Computed values

Q: What does HSE06 hybrid DFT give for YGaTe2 (R-3m)?
A: The computed energy gap is 0.24 eV.

Task: estimate the HSE06 hybrid DFT result for ZnBe2MoN4 (Pmn21).
Answer: computed energy gap 3.53 eV

Q: What does HSE06 hybrid DFT give for Cu2O (dicopper oxide) (Fd-3m)?
A: The computed energy gap is 2.61 eV.
In experiments on Cu2O (cubic), the band gap is 2.17 eV (0 K, direct).

Q: What does HSE06@PBE give for LuGaO3 (P6_3/mmc) ((11-20) biaxial strain, ε = -0.8%)?
A: The computed energy gap is 4.20 eV.